DFT results

1. hexagonal LaMn₂Ag₃ (space group P6/mmm): PBE (remark: another spin order may be lower) magnetic moment per formula unit 7.74 μB
2. rhombohedral NiCo₂HfO₆ (space group R3): TASK (remark: another spin order may be lower) total magnetic moment 5.52 μB per formula unit
3. rhombohedral Ca₂TeIBr (space group R3m): r²SCAN+rVV10 net moment per formula unit 0.00 μB
4. orthorhombic Sc₆SiS₄ (space group Cmcm): r²SCAN+rVV10 (remark: the magnetic order is undecided) total magnetic moment per formula unit 0.00 μB
5. trigonal Ti₂Co₈NiGa (space group P3m1): PBEsol (remark: another spin order may be lower) magnetic moment 6.87 μB/formula unit
6. monoclinic Hf₇Sn₃O₂₀ (space group P2/c): HSE06 total magnetic moment 0.00 μB per formula unit
7. tetragonal InGeTe₂ (space group P4/mmm): PBEsol net moment per formula unit 0.00 μB
8. Mg4MnO5 (space group C2/m): r²SCAN+U magnetic moment 0.00 μB/formula unit
9. monoclinic KFeB₄O₆F₃ (space group P2₁/c): r²SCAN+U net moment 0.00 μB/formula unit
10. monoclinic RbNaSi₂H₆ (space group Cm): r²SCAN magnetic moment per formula unit 0.00 μB
11. hexagonal Rh₃Co₂B₂C₂ (space group P6₃/mmc): PBE total spin moment per formula unit 0.00 μB
12. tetragonal CeSeCl (space group P4/nmm): BEEF-vdW (remark: another spin order may be lower) total magnetic moment 1.00 μB per formula unit
13. Zr2Si (space group I4/mcm): r²SCAN total magnetic moment 0.00 μB per formula unit
14. monoclinic RbMgMnCl₆ (space group C2): HSEsol magnetic moment 4.00 μB/formula unit
15. tetragonal FeAu₄ (space group I4/mmm): HISS total spin moment 3.45 μB per formula unit
16. hexagonal LaHf₄Zn₈ (space group P6/mmm): r²SCAN magnetic moment 0.00 μB per formula unit
17. CuGaSi2As4 (space group I-4): r²SCAN total magnetic moment 0.00 μB per formula unit
18. tetragonal AgGa₅S₈ (space group P4̄2m): HSE06 net moment 0.00 μB/formula unit
19. tetragonal KCuVN₂ (space group P4̄m2): WC (remark: another spin order may be lower) total magnetic moment 0.88 μB per formula unit
20. tetragonal LiSc₄O₅ (space group I4/m): r²SCAN+rVV10 magnetic moment per formula unit 0.00 μB
21. orthorhombic Ba₂BiAlSeS₄ (space group Pnma): r²SCAN+rVV10 total spin moment 0.00 μB/formula unit
22. monoclinic Sc₃Hf₃C₅ (space group C2/m): r²SCAN (remark: the magnetic order is undecided) magnetic moment per formula unit 0.92 μB
23. hexagonal Al₄SiC₄: r²SCAN+rVV10 net moment per formula unit 0.00 μB
24. RbBa2AgHg2Se2S2F2 (space group C2/m): r²SCAN total spin moment 0.00 μB per formula unit
25. tetragonal LaBiSe (space group P4/nmm): rev-vdW-DF2 magnetic moment per formula unit 0.00 μB
26. triclinic FeN₄ (space group P1̄): PBEsol+SOC net moment per formula unit 0.11 μB
27. rhombohedral KNiP₃O₉ (space group R3): r²SCAN+U net moment 2.00 μB/formula unit
28. TiN: r²SCAN magnetic moment per formula unit 0.00 μB
29. orthorhombic Ra₂IBr₃ (space group Pmn2₁): r²SCAN+rVV10 magnetic moment per formula unit 0.00 μB
30. FeCo2Al4 (space group I4/mmm): r²SCAN (remark: doubtful) total magnetic moment 0.20 μB per formula unit
31. tetragonal Ca₂VPt₇P₃ (space group I4̄m2): r²SCAN magnetic moment 0.00 μB per formula unit
32. tetragonal Ac₂CrAlO₆ (space group P4/mmm): r²SCAN+rVV10 (remark: not the ground state) total spin moment per formula unit 3.0 μB